Calculated properties

Q: What does r²SCAN+rVV10 give for TiN(001) in contact with In2O3(01−12) (corundum type) (remark: this method failed a lab check: a work of adhesion's change between two substrates)?
A: The W_sep is 1.88 J m-2, the min(W_sep, 2γ_metal) is 1.88 J m-2 and the contact angle is 86.9 °.